Calculated properties

CdO$_{3}$V (space group Pnma) / r²SCAN+rVV10 (remark: the magnetic order is undecided) / total magnetic moment per formula unit 1.0 μ_B
BiPdPr (space group F-43m) / r2SCAN (remark: 4f moments left out) / magnetic moment per formula unit 0.00 μB